Calculated properties

* C4H14N2O10S2V (P-1): r2SCAN+U+rVV10 V_zz at the V nucleus 5.01 ×10²¹ V/m², V quadrupolar asymmetry parameter η_Q 0.10, absolute value of eQV_zz/h at the vanadium nucleus 6.30 MHz, highest V NQR frequency 1.35 MHz
* NaSm3SiS7 (P63): r2SCAN meta-GGA V_zz at the Na nucleus 0.48 ×10²¹ V/m², Na quadrupolar asymmetry parameter η_Q 0.00, absolute value of eQV_zz/h at the sodium nucleus 1.20 MHz, highest Na NQR frequency 0.600 MHz, V_zz at the Si nucleus -1.01 ×10²¹ V/m², Si quadrupolar asymmetry parameter η_Q 0.00
* Zr4PdZn (P4/mmm): r2SCAN meta-GGA V_zz at the Pd nucleus -6.88 ×10²¹ V/m², Pd quadrupolar asymmetry parameter η_Q 0.00, absolute value of eQV_zz/h at the palladium nucleus 110 MHz, highest Pd NQR frequency 32.9 MHz, V_zz at the Zn nucleus -1.22 ×10²¹ V/m², Zn quadrupolar asymmetry parameter η_Q 0.00
* PrCo12B6 (R-3m): r2SCAN meta-GGA V_zz at the B nucleus 0.68 ×10²¹ V/m², B quadrupolar asymmetry parameter η_Q 0.61, absolute value of eQV_zz/h at the boron nucleus 0.670 MHz, highest B NQR frequency 0.356 MHz
* In4SnBr6 (P4/mnc): r2SCAN+rVV10 V_zz at the In nucleus -1.30 ×10²¹ V/m², In quadrupolar asymmetry parameter η_Q 0.99, absolute value of eQV_zz/h at the indium nucleus 24.3 MHz, highest In NQR frequency 3.71 MHz, V_zz at the Sn nucleus -4.04 ×10²¹ V/m², Sn quadrupolar asymmetry parameter η_Q 0.00
* ErCuSb2 (P4/nmm): r2SCAN meta-GGA V_zz at the Cu nucleus 0.12 ×10²¹ V/m², Cu quadrupolar asymmetry parameter η_Q 0.00, absolute value of eQV_zz/h at the copper nucleus 0.623 MHz, highest Cu NQR frequency 0.312 MHz
* BaYGa (P4/nmm): r2SCAN meta-GGA V_zz at the Ga nucleus 4.97 ×10²¹ V/m², Ga quadrupolar asymmetry parameter η_Q 0.00, absolute value of eQV_zz/h at the gallium nucleus 20.6 MHz, highest Ga NQR frequency 10.3 MHz
* NbMn2Pd9 (P4/mmm): r2SCAN meta-GGA V_zz at the Nb nucleus -0.55 ×10²¹ V/m², Nb quadrupolar asymmetry parameter η_Q 0.00, absolute value of eQV_zz/h at the niobium nucleus 4.24 MHz, highest Nb NQR frequency 0.707 MHz, V_zz at the Mn nucleus 0.51 ×10²¹ V/m², Mn quadrupolar asymmetry parameter η_Q 0.00
* Y2RuGa (P4/mmm): r2SCAN meta-GGA V_zz at the Y nucleus 3.96 ×10²¹ V/m², Y quadrupolar asymmetry parameter η_Q 0.36, V_zz at the Ru nucleus -1.56 ×10²¹ V/m², Ru quadrupolar asymmetry parameter η_Q 0.00, absolute value of eQV_zz/h at the ruthenium nucleus 17.3 MHz, highest Ru NQR frequency 5.20 MHz
* AcCuSeS (P21/c): r2SCAN meta-GGA V_zz at the Se nucleus 17.6 ×10²¹ V/m², Se quadrupolar asymmetry parameter η_Q 0.50, V_zz at the S nucleus 4.67 ×10²¹ V/m², S quadrupolar asymmetry parameter η_Q 0.59, absolute value of eQV_zz/h at the sulfur nucleus 7.84 MHz, highest S NQR frequency 4.14 MHz
* KCaAcCl6 (P-31c): r2SCAN+rVV10 V_zz at the K nucleus 0.58 ×10²¹ V/m², K quadrupolar asymmetry parameter η_Q 0.00, absolute value of eQV_zz/h at the potassium nucleus 0.840 MHz, highest K NQR frequency 0.420 MHz, V_zz at the Ca nucleus 0.43 ×10²¹ V/m², Ca quadrupolar asymmetry parameter η_Q 0.00
* NiRh3 (Pmmm): r2SCAN meta-GGA V_zz at the Ni nucleus -1.48 ×10²¹ V/m², Ni quadrupolar asymmetry parameter η_Q 0.58, absolute value of eQV_zz/h at the nickel nucleus 5.80 MHz, highest Ni NQR frequency 3.05 MHz